First-principles data

HfTaCo2 [Fm-3m], double counting: fixed, bands: r2scan, kelvin: 600 by r2SCAN+DMFT at 600 K with a fixed double counting → magnetic ions' share of the states at the poorer edge of the gap by DMFT, taken as 0 if there is no gap or a wide band sets it 0.00 %